{"compound": "orthorhombic KGe₃As₃", "space_group": "Pnma, orthorhombic", "method": "HSE06", "computed least direct gap [eV]": 1.30}
{"compound": "monoclinic CaHf₄N₆", "space_group": "P2/m, monoclinic", "method": "HSE06", "computed least direct gap [eV]": 2.54, "computed band gap with spin-orbit coupling [eV]": 2.33}
{"compound": "cubic TiIrZnGa", "space_group": "F4̄3m, cubic", "method": "HSE06", "computed least direct gap [eV]": 1.10, "computed band gap with spin-orbit coupling [eV]": 0.69, "computed least direct gap with spin-orbit coupling [eV]": 1.05}
{"compound": "triclinic C₂₀H₁₆O₂", "space_group": "P1̄, triclinic", "method": "HSE06", "computed least direct gap [eV]": 2.93, "computed band gap with spin-orbit coupling [eV]": 2.93}
{"compound": "orthorhombic Li₅CeTe₄", "space_group": "Immm, orthorhombic", "method": "r2SCAN+rVV10", "computed least direct gap [eV]": 1.04, "computed band gap with spin-orbit coupling [eV]": 0.99}
{"compound": "KTlMgBr4", "space_group": "P21/m", "method": "HSE06", "computed least direct gap [eV]": 5.14, "computed band gap with spin-orbit coupling [eV]": 4.68, "computed least direct gap with spin-orbit coupling [eV]": 4.78}
{"compound": "monoclinic Sr₂BiTaO₆", "space_group": "P2₁/c, monoclinic", "method": "HSE06", "computed least direct gap [eV]": 3.61}
{"compound": "orthorhombic Tl₂VCl₃F", "space_group": "Immm, orthorhombic", "method": "HSE06", "computed least direct gap [eV]": 2.20, "computed band gap with spin-orbit coupling [eV]": 1.94}
{"compound": "majindeite (Mg₂Mo₃O₈)", "method": "GW (G0W0@r2SCAN)", "computed least direct gap [eV]": 3.11, "quasiparticle weight at valence top": 0.76, "quasiparticle weight at conduction bottom": 0.75, "computed band gap with spin-orbit coupling [eV]": 3.11, "computed least direct gap with spin-orbit coupling [eV]": 3.11}
{"compound": "NaTl3F6", "space_group": "Fm-3m", "method": "HSE06", "computed least direct gap [eV]": 4.87, "computed band gap with spin-orbit coupling [eV]": 4.80, "computed least direct gap with spin-orbit coupling [eV]": 4.80}
{"compound": "K5Nb(CN)8", "space_group": "I-4", "method": "HSE06", "computed least direct gap [eV]": 2.72, "computed band gap with spin-orbit coupling [eV]": 2.67}
{"compound": "orthorhombic AgInSeS", "space_group": "I2₁2₁2₁, orthorhombic", "method": "HSE06", "computed least direct gap [eV]": 1.25, "computed band gap with spin-orbit coupling [eV]": 1.23, "density [g/cm³]": 5.24, "energy above competing phases [meV/atom]": 4}
{"compound": "hexagonal CeHPo", "space_group": "P6̄m2, hexagonal", "method": "HSE06", "computed least direct gap [eV]": 2.34}
{"compound": "Rb2HgMnBr6", "space_group": "C2/m", "method": "HSE06", "computed least direct gap [eV]": 1.59, "computed band gap with spin-orbit coupling [eV]": 1.58}
{"compound": "double perovskite Ba₂DyNbO₆", "method": "HSE06", "remark": "4f levels left out", "computed least direct gap [eV]": 4.49}
{"compound": "rhombohedral K₂Mg(CO₃)₂", "space_group": "R3̄m, rhombohedral", "method": "r²SCAN", "computed least direct gap [eV]": 4.90}